First-principles data

[r2SCAN+rVV10] a-Si₀.₆Al₀.₄O₁.₈ (remark: a learned potential made the glass): density = 2.418 g/cm³, Young's modulus = 77.585 GPa, mean coordination of the cations = 4.081, mean bond length = 1.687 Å, formation energy = -3.011 eV/atom
[r2SCAN+rVV10] a-In₀.₇₁Ga₀.₂₃Sn₀.₀₆O₁.₅₃ (remark: a learned potential made the glass): density = 6.58 g/cm³
[r2SCAN+rVV10] a-Ta₀.₅₂Ba₀.₁₉Ga₀.₁₇Ge₀.₁₂O₁.₉₈₅ (remark: a learned potential made the glass): density = 6.53 g/cm³
[r²SCAN] Ti6SnN3 (Cmc21): density = 5.71 g/cm³, energy above competing phases = 82 meV/atom, cohesive energy = 5.87 eV/atom, states at Fermi level = 0.45 per eV per atom
[r²SCAN] orthorhombic Ti₃B₄ (Immm, no. 71): density = 4.58 g/cm³, energy above competing phases = -3 meV/atom, cohesive energy = 6.52 eV/atom, states at Fermi level = 0.30 per eV per atom [measured: density 4.56 g/cm³ (orthorhombic, theoretical (X-ray) density)]
[r2SCAN+rVV10] In4As3S (I-42m): density = 5.19 g/cm³, energy above competing phases = 112 meV/atom, cohesive energy = 3.19 eV/atom, states at Fermi level = 0.25 per eV per atom
[r²SCAN] rhombohedral Ta₂Sc₂C₃ (R3̄m, no. 166): density = 8.56 g/cm³, cohesive energy = 7.23 eV/atom, states at Fermi level = 0.458 per eV per atom
[r²SCAN] triclinic Th₅N₄H₈ (P1̄, no. 2): density = 8.91 g/cm³, energy above competing phases = 7 meV/atom, cohesive energy = 5.16 eV/atom